Calculated properties

Calculations on CaSnTeO6 (P312) with HSE yield a computed E_g^dir of 4.90 eV. With r²SCAN, we obtain for K2Hf(AsO4)2 (P-3) a computed E_g^dir of 5.05 eV and a computed E_g (with SOC) of 4.99 eV.